First-principles data

Y3ScRh (space group C2/m) by DFT-r2SCAN → resistivity times mean free path along worst axis 36.3 ×10⁻¹⁶ Ω m², spin polarisation of current 7 %
Zr4ON (space group C2/c) by DFT-r2SCAN → resistivity times mean free path along worst axis 24.4 ×10⁻¹⁶ Ω m²
Zr3PdPt2Ga2Al (space group Amm2) by DFT-r2SCAN → resistivity times mean free path along worst axis 354 ×10⁻¹⁶ Ω m²
MgNi2Si (space group Pnma) by DFT-r2SCAN → resistivity times mean free path along worst axis 27.2 ×10⁻¹⁶ Ω m²
CaY2Te3 (space group Immm) by r2SCAN+rVV10 → resistivity times mean free path along worst axis 24.4 ×10⁻¹⁶ Ω m²
Mn5Ru3 (space group Pmmm) by DFT-r2SCAN → resistivity times mean free path along worst axis 17.1 ×10⁻¹⁶ Ω m², spin polarisation of current 28 %
Sr2Au4ZnGa3 (space group P-4m2) by DFT-r2SCAN → resistivity times mean free path along worst axis 21.5 ×10⁻¹⁶ Ω m²
Mg2Pd2Ga (space group C2/c) by DFT-r2SCAN → resistivity times mean free path along worst axis 25.5 ×10⁻¹⁶ Ω m²
MoNi2Pt6 (space group C2/m) by DFT-r2SCAN → resistivity times mean free path along worst axis 15.2 ×10⁻¹⁶ Ω m²
Ti2Sn3 (space group Cmce) by DFT-r2SCAN → resistivity times mean free path along worst axis 56.6 ×10⁻¹⁶ Ω m²
Co3Ni (space group P-6m2) by DFT-r2SCAN → resistivity times mean free path along worst axis 7.38 ×10⁻¹⁶ Ω m², spin polarisation of current 57 %
Y2IrAuIn4 (space group Amm2) by DFT-r2SCAN → resistivity times mean free path along worst axis 39.8 ×10⁻¹⁶ Ω m²
Pd12SnBi3 (space group P4/mmm) by DFT-r2SCAN → resistivity times mean free path along worst axis 21.8 ×10⁻¹⁶ Ω m²
YMg3Cu3 (space group P63/m) by DFT-r2SCAN → resistivity times mean free path along worst axis 19.5 ×10⁻¹⁶ Ω m²
Pd2PtCd (space group Cmmm) by DFT-r2SCAN → resistivity times mean free path along worst axis 12.3 ×10⁻¹⁶ Ω m²
Ti4MoRu3 (space group P4/mmm) by DFT-r2SCAN → resistivity times mean free path along worst axis 19.4 ×10⁻¹⁶ Ω m²
La8MgCo4 (space group C2/m) by DFT-r2SCAN → resistivity times mean free path along worst axis 43.6 ×10⁻¹⁶ Ω m²
ZrCu2Zn3 (space group P6/mmm) by DFT-r2SCAN → resistivity times mean free path along worst axis 19.0 ×10⁻¹⁶ Ω m²
MnNbPdSe4 (space group Cm) by DFT-r2SCAN → resistivity times mean free path along worst axis 116 ×10⁻¹⁶ Ω m²
LiCu2Se2 (space group P-3m1) by DFT-r2SCAN → resistivity times mean free path along worst axis 25.2 ×10⁻¹⁶ Ω m²
MgNi3Rh3P4 (space group P-6m2) by DFT-r2SCAN → resistivity times mean free path along worst axis 20.1 ×10⁻¹⁶ Ω m²
Ti4CrGa3 (space group I4/mmm) by DFT-r2SCAN → resistivity times mean free path along worst axis 23.3 ×10⁻¹⁶ Ω m²
SmMn4Al8 (space group I4/mmm) by DFT-r2SCAN → resistivity times mean free path along worst axis 33.1 ×10⁻¹⁶ Ω m²
Y3Pd2Zn (space group P-3m1) by DFT-r2SCAN → resistivity times mean free path along worst axis 17.8 ×10⁻¹⁶ Ω m²
Ca3LaRh8 (space group R3m) by DFT-r2SCAN → resistivity times mean free path along worst axis 11.9 ×10⁻¹⁶ Ω m²
Sc2HfAlN (space group P4/mmm) by DFT-r2SCAN → resistivity times mean free path along worst axis 14.9 ×10⁻¹⁶ Ω m²
PdAu6Al2 (space group C2/m) by DFT-r2SCAN → resistivity times mean free path along worst axis 14.7 ×10⁻¹⁶ Ω m²
La2Ir3Sn (space group R-3m) by DFT-r2SCAN → resistivity times mean free path along worst axis 16.8 ×10⁻¹⁶ Ω m²
SrAgTe2Se4 (space group I-42m) by r2SCAN+rVV10 → resistivity times mean free path along worst axis 31.9 ×10⁻¹⁶ Ω m²
Nb5V5Si6 (space group Pm) by DFT-r2SCAN → resistivity times mean free path along worst axis 34.4 ×10⁻¹⁶ Ω m², spin polarisation of current -18 %
Ca4AgSn3 (space group P4/mmm) by DFT-r2SCAN → resistivity times mean free path along worst axis 22.5 ×10⁻¹⁶ Ω m²
Ti3Pd2Cu2As4 (space group Pm) by DFT-r2SCAN → resistivity times mean free path along worst axis 50.2 ×10⁻¹⁶ Ω m²